Computed values

Task: estimate the r2SCAN meta-GGA result for Ag₄Mg₂CaBa in R3̄m.
Answer: perceptual lightness L* 88, CIELAB a* 2, colour coordinate b* 1 and chroma C* 2

Q: What does r2SCAN meta-GGA give for Al₃Pd₂Sc₂ in C2/m?
A: The perceptual lightness L* is 77, the CIELAB a* is 3, the colour coordinate b* is 4 and the chroma C* is 5.

Task: estimate the r2SCAN meta-GGA result for YbCu4Ga8 in I4/mmm.
Answer: perceptual lightness L* 88, CIELAB a* -1, colour coordinate b* 1 and chroma C* 1

Q: What does r2SCAN meta-GGA give for Cr₂Zr in Cmcm?
A: The perceptual lightness L* is 80, the CIELAB a* is -3, the colour coordinate b* is 4 and the chroma C* is 5.

Task: estimate the r2SCAN meta-GGA result for InRhLa in P6̄2m.
Answer: perceptual lightness L* 78, CIELAB a* 0.00, colour coordinate b* -1 and chroma C* 1

Task: estimate the r2SCAN meta-GGA result for Ni2In3 in P-3m1.
Answer: perceptual lightness L* 76, CIELAB a* 2, colour coordinate b* 3 and chroma C* 4

Task: estimate the r2SCAN meta-GGA result for Pd₃TiLa₂Ge₄ in P4̄m2.
Answer: perceptual lightness L* 77, CIELAB a* 1, colour coordinate b* 5 and chroma C* 5

Task: estimate the r2SCAN meta-GGA result for HfRhCu4 in F-43m.
Answer: perceptual lightness L* 79, CIELAB a* -2, colour coordinate b* -3 and chroma C* 4

Q: What does r2SCAN meta-GGA give for Sn₂Ni₃Sr in C2/m?
A: The perceptual lightness L* is 72, the CIELAB a* is 2, the colour coordinate b* is 7 and the chroma C* is 7.

Task: estimate the r2SCAN meta-GGA result for Pd2AgB in R3m.
Answer: perceptual lightness L* 81, CIELAB a* -2, colour coordinate b* 10 and chroma C* 10

Task: estimate the r2SCAN meta-GGA result for L12 Pd₃Y.
Answer: perceptual lightness L* 75, CIELAB a* 0.00, colour coordinate b* -10 and chroma C* 10

Q: What does r2SCAN meta-GGA give for Pt₈MgCa₃ in R3m?
A: The perceptual lightness L* is 80, the CIELAB a* is 3, the colour coordinate b* is 1 and the chroma C* is 3.

Q: What does r2SCAN meta-GGA give for MoTa₅ in C2/m?
A: The perceptual lightness L* is 74, the CIELAB a* is 3, the colour coordinate b* is -1 and the chroma C* is 3.

Q: What does r2SCAN meta-GGA give for BiSnZr₆ in Amm2?
A: The perceptual lightness L* is 78, the CIELAB a* is 1, the colour coordinate b* is 4 and the chroma C* is 4.

Task: estimate the r2SCAN+rVV10 result for Bi₄La₅Sb in I4/m.
Answer: perceptual lightness L* 68, CIELAB a* -1, colour coordinate b* -1 and chroma C* 1

Q: What does r2SCAN meta-GGA give for GaZn₄Au₃La₂ in P4̄m2?
A: The perceptual lightness L* is 81, the CIELAB a* is -1, the colour coordinate b* is 10 and the chroma C* is 10.